Calculations on Ca₂RhAl (R3m) with DFT (PBEsol) yield a cell volume V (hexagonal axes, Z = 3) of 335.2 Å³ and a volume per atom of 27.94 Å³.

Calculations on Mg3Pd (Fm-3m) with r2SCAN meta-GGA yield a cell volume V (16 atoms) of 287.8 Å³ and a volume per atom of 17.99 Å³.